DFT results

Task: estimate the r2SCAN+rVV10 result for AgSnF6 [P-1].
Answer: M_tot 0.00 μB per formula unit

Task: estimate the r2SCAN result for cubic Mn31OsN32 [Pm-3m].
Answer: magnetic moment per formula unit 1.64 μB

Task: estimate the r2SCAN+rVV10 result for pseudowollastonite-type SrSiO3.
Answer: net moment 0.00 μB/formula unit

Q: What does r2SCAN+rVV10 give for orthorhombic MoO2Cl2 [Fmm2]?
A: The magnetic moment is 0.00 μB per formula unit.

Q: What does r2SCAN give for Fe13Cu2Si4 [R-3m]?
A: The M_tot is 30.34 μB per formula unit.

Q: What does r2SCAN give for cubic Nb3Sn?
A: The total magnetic moment is 0.5 μB per formula unit.

Q: What does r2SCAN give for cubic Co4Ni8Zn3Ga [Pm-3m]?
A: The total spin moment is 10.4 μB/formula unit.

Q: What does r2SCAN give for triclinic LiCuSi2B12 [P-1]?
A: The net magnetic moment is 0.00 μB per formula unit.

Q: What does PBEsol give for hexagonal TiRe2Os3C2 [P-6m2]?
A: The magnetic moment is 0.00 μB per formula unit.

Task: estimate the r2SCAN+rVV10 result for monoclinic Co3Pd2Ni3 [Pm] (remark: another spin order may be lower).
Answer: magnetic moment 8.81 μB per formula unit

Task: estimate the vdW-DF-C09 result for monoclinic NaLiMnI2Br2 [C2] (remark: another spin order may be lower).
Answer: magnetic moment 5.00 μB per formula unit

Task: estimate the r2SCAN+rVV10 result for CrSBr [Pmmn].
Answer: total magnetic moment per formula unit 3.0 μB

Task: estimate the r2SCAN result for ScCo3C [Pm-3m].
Answer: magnetic moment 3.2 μB per formula unit

Task: estimate the r2SCAN+U+rVV10 result for Li9ZnFe10Se12S8 [I-4].
Answer: total magnetic moment 1.00 μB/formula unit

Task: estimate the r2SCAN+rVV10 result for tetragonal Rb2AuF [I4/mcm].
Answer: total spin moment 0.00 μB/formula unit

Task: estimate the PBEsol result for TiRhNi2 [I4/mmm] (remark: another spin order may be lower).
Answer: total spin moment 0.72 μB/formula unit

Q: What does BLYP give for B20 MnSi [P213]?
A: The net moment is 0.89 μB/formula unit.

Q: What does PBE+U give for Mn3AsO4F3 [R3]?
A: The total magnetic moment per formula unit is 0.00 μB.

Q: What does optB86b-vdW give for tetragonal PdPb3Bi2 [I4/mcm]?
A: The magnetic moment is 0.00 μB per formula unit.

Task: estimate the r2SCAN result for rhombohedral LaGaO3.
Answer: total magnetic moment 0.00 μB per formula unit

Task: estimate the r2SCAN result for monoclinic SrAuF6 [C2/m].
Answer: net magnetic moment per f.u. 0.00 μ_B

Task: estimate the r2SCAN+U result for Cr2GeO5 [P-3m1].
Answer: total magnetic moment 0.00 μB per formula unit

Task: estimate the r2SCAN result for triclinic Zn8Ti12N9 [P-1].
Answer: net magnetic moment per f.u. 0.00 μ_B

Q: What does r2SCAN give for LiNb2VO8 [Pmmn]?
A: The net magnetic moment is 0.00 μB per formula unit.